DFT results

Li2Sn(OH)6·2H2O in P21/c, holes
functional: HSE06+SOC
remark: The holes are so heavy that they may hop rather than move in bands, which the calculation assumes
(PF/τ)_max (300 K): 7.4 ×10¹⁰ W/(m K² s)
(PF/τ)_max (600 K): 7.9 ×10¹⁰ W/(m K² s)
(PF/τ)_max (900 K): 8.8 ×10¹⁰ W/(m K² s)

stannite CuZn2InSe4, electrons as charge carriers
functional: HSE06+SOC
(PF/τ)_max (300 K): 1.4 ×10¹⁰ W/(m K² s)
(PF/τ)_max (600 K): 3.7 ×10¹⁰ W/(m K² s)
(PF/τ)_max (900 K): 6.6 ×10¹⁰ W/(m K² s)

Y3Rh9Sn3Si2 in P-62m, no. 189, electrons as charge carriers
functional: HSE06+SOC
(PF/τ)_max (300 K): 1.5 ×10¹⁰ W/(m K² s)
(PF/τ)_max (600 K): 5.1 ×10¹⁰ W/(m K² s)
(PF/τ)_max (900 K): 8.5 ×10¹⁰ W/(m K² s)

RbPbPS4 in P2_12_12_1, no. 19, p-type conduction
functional: r2SCAN+SOC
(PF/τ)_max (300 K): 13 ×10¹⁰ W/(m K² s)
(PF/τ)_max (600 K): 21 ×10¹⁰ W/(m K² s)
(PF/τ)_max (900 K): 25 ×10¹⁰ W/(m K² s)

TeSe2O6 in P21/c, electrons
functional: HSE06+SOC
(PF/τ)_max (300 K): 8.0 ×10¹⁰ W/(m K² s)
(PF/τ)_max (600 K): 21 ×10¹⁰ W/(m K² s)
(PF/τ)_max (900 K): 32 ×10¹⁰ W/(m K² s)

Er(OH)2Cl in P2_1/m, no. 11, electrons as charge carriers
functional: HSE06
(PF/τ)_max (300 K): 4.2 ×10¹⁰ W/(m K² s)
(PF/τ)_max (600 K): 12 ×10¹⁰ W/(m K² s)
(PF/τ)_max (900 K): 22 ×10¹⁰ W/(m K² s)

RbSr(CO3)F in P-6m2, no. 187, electrons as charge carriers
functional: HSE06+SOC
(PF/τ)_max (300 K): 3.2 ×10¹⁰ W/(m K² s)
(PF/τ)_max (600 K): 8.8 ×10¹⁰ W/(m K² s)
(PF/τ)_max (900 K): 16 ×10¹⁰ W/(m K² s)

SrZrSi2O7 in P2_1/c, no. 14, p-type conduction
functional: HSE06+SOC
remark: The holes are so heavy that they may hop rather than move in bands, which the calculation assumes
(PF/τ)_max (300 K): 5.1 ×10¹⁰ W/(m K² s)
(PF/τ)_max (600 K): 5.8 ×10¹⁰ W/(m K² s)
(PF/τ)_max (900 K): 6.3 ×10¹⁰ W/(m K² s)

SrBr2·H2O in Pnma, holes
functional: HSE06+SOC
(PF/τ)_max (300 K): 4.6 ×10¹⁰ W/(m K² s)
(PF/τ)_max (600 K): 10 ×10¹⁰ W/(m K² s)
(PF/τ)_max (900 K): 16 ×10¹⁰ W/(m K² s)

MgBeSe2 in I-42d, no. 122, electrons as charge carriers
functional: r2SCAN+SOC
(PF/τ)_max (300 K): 6.4 ×10¹⁰ W/(m K² s)
(PF/τ)_max (600 K): 21 ×10¹⁰ W/(m K² s)
(PF/τ)_max (900 K): 40 ×10¹⁰ W/(m K² s)

Ca4Mg[B4O6(OH)6](CO3)2 in C2/m, holes
functional: r2SCAN+SOC
remark: The holes are so heavy that they may hop rather than move in bands, which the calculation assumes
(PF/τ)_max (300 K): 5.4 ×10¹⁰ W/(m K² s)
(PF/τ)_max (600 K): 7.0 ×10¹⁰ W/(m K² s)
(PF/τ)_max (900 K): 8.0 ×10¹⁰ W/(m K² s)

tetragonal Rb2TeBr6 in I4/m, no. 87, p-type conduction
functional: HSE06+SOC
(PF/τ)_max (300 K): 18 ×10¹⁰ W/(m K² s)
(PF/τ)_max (600 K): 26 ×10¹⁰ W/(m K² s)
(PF/τ)_max (900 K): 28 ×10¹⁰ W/(m K² s)

ordered Ga0.5Al0.5Sb in I-42d, no. 122, electrons as charge carriers
functional: HSE06+SOC
(PF/τ)_max (300 K): 23 ×10¹⁰ W/(m K² s)
(PF/τ)_max (600 K): 71 ×10¹⁰ W/(m K² s)
(PF/τ)_max (900 K): 130 ×10¹⁰ W/(m K² s)

double perovskite Cs2NaErCl6, p-type conduction
functional: r2SCAN+SOC
(PF/τ)_max (300 K): 25 ×10¹⁰ W/(m K² s)
(PF/τ)_max (600 K): 37 ×10¹⁰ W/(m K² s)
(PF/τ)_max (900 K): 42 ×10¹⁰ W/(m K² s)

ordered BeSn0.5Si0.5As2 in I-4, no. 82, electrons as charge carriers
functional: r2SCAN+SOC
remark: The undoped crystal's own electrons and holes change the coefficient by 10 μV/K or more up to 10¹⁸ per cm³ at 900 K, and the second set's often at heavier doping and lower temperature too. Those values hang on the gap, and on giving electrons and holes the same relaxation time. r2SCAN usually makes a gap too narrow. HSE06 gives these bands a gap of 1.20 eV
maximum S²σ/τ at 300 K for abs(S) ≥ 100 μV/K: 2.5 ×10¹⁰ W/(m K² s)
maximum S²σ/τ at 600 K for abs(S) ≥ 100 μV/K: 11 ×10¹⁰ W/(m K² s)

GaTaO4 in Cmmm, no. 65, electrons as charge carriers
functional: HSE06+SOC
maximum S²σ/τ at 600 K for abs(S) ≥ 100 μV/K: 12 ×10¹⁰ W/(m K² s)

Ba2SnSbAs in P2_1/m, no. 11, electrons as charge carriers
functional: HSE06+SOC
(PF/τ)_max (300 K): 3.0 ×10¹⁰ W/(m K² s)
(PF/τ)_max (600 K): 9.7 ×10¹⁰ W/(m K² s)
(PF/τ)_max (900 K): 18 ×10¹⁰ W/(m K² s)

ordered In0.5Al0.5Sb in P-4m2, no. 115, p-type conduction
functional: r2SCAN+SOC
remark: The undoped crystal's own electrons and holes change the coefficient by 10 μV/K or more up to 10¹⁸ per cm³ at 900 K, and the second set's often at heavier doping and lower temperature too. Those values hang on the gap, and on giving electrons and holes the same relaxation time. r2SCAN usually makes a gap too narrow. HSE06 gives these bands a gap of 1.02 eV
maximum S²σ/τ at 300 K for abs(S) ≥ 100 μV/K: 4.8 ×10¹⁰ W/(m K² s)
maximum S²σ/τ at 900 K for abs(S) ≥ 100 μV/K: 32 ×10¹⁰ W/(m K² s)

HoMgIn in P-62m, no. 189, electrons as charge carriers
functional: HSE06
(PF/τ)_max (300 K): 1.2 ×10¹⁰ W/(m K² s)
(PF/τ)_max (600 K): 5.2 ×10¹⁰ W/(m K² s)
(PF/τ)_max (900 K): 11 ×10¹⁰ W/(m K² s)

Sr2Sc2(B2O5)(BO3)2 in P-1, no. 2, p-type conduction
functional: HSE06+SOC
(PF/τ)_max (300 K): 6.8 ×10¹⁰ W/(m K² s)
(PF/τ)_max (600 K): 9.7 ×10¹⁰ W/(m K² s)
(PF/τ)_max (900 K): 11 ×10¹⁰ W/(m K² s)

Bi2SeS2 in Immm, no. 71, p-type conduction
functional: r2SCAN+SOC
remark: The undoped crystal's own electrons and holes change the coefficient by 10 μV/K or more up to 10¹⁹ per cm³ at 600 K and up to 10²⁰ at 900 K, and the second set's often at heavier doping and lower temperature too. Those values, of which some even have their sign reversed, hang on the gap, and on giving electrons and holes the same relaxation time. r2SCAN usually makes a gap too narrow. HSE06 gives these bands a gap of 0.41 eV
(PF/τ)_max (300 K): 14 ×10¹⁰ W/(m K² s)
(PF/τ)_max (600 K): 36 ×10¹⁰ W/(m K² s)
(PF/τ)_max (900 K): 50 ×10¹⁰ W/(m K² s)

Cu2InAlSe3S in P1, holes
functional: HSE06+SOC
(PF/τ)_max (300 K): 14 ×10¹⁰ W/(m K² s)
(PF/τ)_max (600 K): 43 ×10¹⁰ W/(m K² s)
(PF/τ)_max (900 K): 66 ×10¹⁰ W/(m K² s)

BaGa2Se4 in Cccm, no. 66, electrons as charge carriers
functional: HSE06+SOC
maximum S²σ/τ at 300 K for abs(S) ≥ 100 μV/K: 2.5 ×10¹⁰ W/(m K² s)
maximum S²σ/τ at 600 K for abs(S) ≥ 100 μV/K: 8.0 ×10¹⁰ W/(m K² s)

CuScTe2 in C2/m, electrons
functional: r2SCAN+SOC
remark: The undoped crystal's own electrons and holes change the coefficient by 10 μV/K or more up to 10¹⁹ per cm³ at 300 K, up to 10²⁰ at 600 K and up to 10²⁰ at 900 K, and the second set's often at heavier doping and lower temperature too. Those values, of which some even have their sign reversed, hang on the gap, and on giving electrons and holes the same relaxation time. r2SCAN usually makes a gap too narrow. HSE06 gives these bands a gap of 0.48 eV
(PF/τ)_max (300 K): 14 ×10¹⁰ W/(m K² s)
(PF/τ)_max (600 K): 41 ×10¹⁰ W/(m K² s)
(PF/τ)_max (900 K): 62 ×10¹⁰ W/(m K² s)